DFT results

NiMnO$_2$ [R-3m, #166] by PBE → unit cell volume (hexagonal axes, Z = 3) 118.9 Å³
LuI2Br [C2] by r²SCAN+rVV10 → unit cell volume 617.6 Å³, number of atoms in the cell 16
NaCoO$_2$ [P4/nmm, #129] by r2SCAN (remark: not the ground state) → unit cell volume 100.8 Å³, number of atoms in the cell 8, volume per atom 12.60 Å³
NaCl-type SnSe by r2SCAN → unit cell volume (8 atoms) 218.1 Å³
Sc$_2$InAlN$_4$ [Pm, #6] by PET-OMAD-S+D3(BJ) (machine-learned potential) → unit cell volume 104.6 Å³, number of formula units Z 1
rock salt ZrC by OFR2 → unit cell volume 103.8 Å³, number of atoms in the cell 8
ordered BCl$_{1.5}$I$_{1.5}$ [Pm, #6] by rVV10 → unit cell volume 258.9 Å³, number of atoms in the cell 8
A15 Mo$_3$Sn by LDA → unit cell volume 126.7 Å³, number of formula units Z 2
ScIn$_2$Al$_2$Sb$_5$ [R3m, #160] by r2SCAN → unit cell volume (hexagonal axes, 60 atoms) 1981 Å³, volume per atom 33.01 Å³
K$_2$SrOsO$_6$ [Fm-3m, #225] by MACE-MPA-0 (machine-learned potential) → unit cell volume 655.8 Å³, number of formula units Z 4
Cr$_2$C [Pnnm, #58] by PBE → unit cell volume (6 atoms) 58.74 Å³
AuMg4 [I4/mmm] by PBEsol → unit cell volume 203.6 Å³, number of formula units Z 2, volume per atom 20.36 Å³
ScAg4 [I4/m] by PBEsol → unit cell volume 171.8 Å³, number of atoms in the cell 10
TiIrPtAu [Pmmm] by HSE06 → unit cell volume (Z = 1) 60.58 Å³, volume per atom 15.15 Å³
Tl$_2$BiInS$_4$ [R-3m, #166] by r2SCAN → unit cell volume (hexagonal axes) 618.2 Å³, number of atoms in the cell 24
Y$_3$Al$_4$SbSe$_{12}$ [Pm, #6] by r²SCAN+rVV10 → unit cell volume (Z = 1) 553.6 Å³
Ca$_3$Cu$_8$Sn$_4$ [P6$_3$mc, #186] by r2SCAN → unit cell volume 549.6 Å³, number of formula units Z 2
CuSbS$_2$ [C2/c, #15] by r²SCAN+rVV10 → unit cell volume 665.9 Å³, number of formula units Z 8
V$_6$Cr$_5$Zn [Immm, #71] by PBEsol → unit cell volume (Z = 2) 290.9 Å³
HgZnCd2S4 [Amm2] by PBEsol → unit cell volume 375.8 Å³, number of formula units Z 2, volume per atom 23.49 Å³
C$_{13}$H$_8$CuN$_7$S [P2$_1$/m, #11] by r²SCAN+rVV10 → unit cell volume 628.2 Å³, number of formula units Z 2
V3Pb [P63/mmc] by PBEsol → unit cell volume 125.5 Å³, number of formula units Z 2, volume per atom 15.69 Å³
CsRbClI [P4mm] by optB88-vdW → unit cell volume (4 atoms) 189.8 Å³
InSnSe [R-3m] by optB88-vdW → unit cell volume (hexagonal axes) 591.2 Å³, number of atoms in the cell 18
Zr$_6$RuIn$_2$ [P-62m, #189] by r2SCAN → unit cell volume (Z = 1) 197.6 Å³
K2GaAlO4 [C2] by r2SCAN → unit cell volume 285.6 Å³, number of atoms in the cell 16
Al$_3$H$_4$C$_2$(PO$_4$)$_3$ [P-1, #2] by HSE06 → unit cell volume (48 atoms) 653.8 Å³
Li$_4$Sr$_3$Si$_2$N$_6$ [Cm, #8] by r2SCAN → unit cell volume (30 atoms) 393.9 Å³
C15 ScIr$_2$ by SCAN → unit cell volume 389.3 Å³, number of formula units Z 8
Sr$_{16}$PdSn$_7$O$_{32}$ [P2/m, #10] by r²SCANh → unit cell volume (Z = 1) 816.5 Å³, volume per atom 14.58 Å³
Li$_2$CdCl$_4$ [P2$_1$/m, #11] by r²SCAN+rVV10 → unit cell volume 307.4 Å³, number of formula units Z 2
YTeCl [P4/nmm, #129] by PBEsol → unit cell volume (Z = 2) 146.3 Å³